Simulation summary

When Al₂MnI₆Cl₂ (C2/m, No. 12) is calculated with r2SCAN+U+rVV10, the energy above hull is 18 meV/atom, the density is 3.89 g/cm³ and the formation energy with spin-orbit coupling is -0.988 eV/atom.
When CdTaO3F (P21/m) is calculated with DFT (r2SCAN), the energy above hull is 24 meV/atom, the cohesive energy is 5.73 eV/atom, the density is 7.23 g/cm³ and the formation energy with spin-orbit coupling is -2.658 eV/atom.
We ran r2SCAN+rVV10 on PaCsI₆ (R3̄m, No. 166) and found that its energy above hull is 0.0 meV/atom, its cohesive energy is 3.31 eV/atom, its density is 4.93 g/cm³ and its formation energy with spin-orbit coupling is -1.268 eV/atom.
When CS2 (Cmce) is calculated with r2SCAN+rVV10, the energy above hull is 309 meV/atom, the cohesive energy is 4.31 eV/atom and the density is 1.67 g/cm³. Experiment gives it a density of 1.554 g/cm³.
We ran r2SCAN+rVV10 on AgTlKBr₆ (C2, No. 5) and found that its energy above hull is 45 meV/atom, its cohesive energy is 2.48 eV/atom, its density is 4.61 g/cm³ and its formation energy with spin-orbit coupling is -0.765 eV/atom.
When CuCr₃P₄O₁₆ (Pm, No. 6) is calculated with r2SCAN+U, the energy above hull is 49 meV/atom and the density is 3.83 g/cm³.
We ran r2SCAN+rVV10 on ZrSe₂ (zirconium diselenide) (I4/m, No. 87) and found that its energy above hull is 92 meV/atom, its cohesive energy is 5.27 eV/atom and its density is 4.57 g/cm³. In experiments on ZrSe2 (P-3m1), the cohesive energy is 5.09 eV per atom (heats of formation). In experiments on ZrSe2 (hexagonal, P-3m1), the density is 5.48 g/cm³.
We ran DFT (r2SCAN) on α-SnMnLi₂S₄ and found that its energy above hull is 0.0 meV/atom, its cohesive energy is 3.77 eV/atom, its density is 2.97 g/cm³ and its formation energy with spin-orbit coupling is -1.082 eV/atom. Experimentally, it has a density of 2.981 g/cm³ (α, orthorhombic, X-ray density).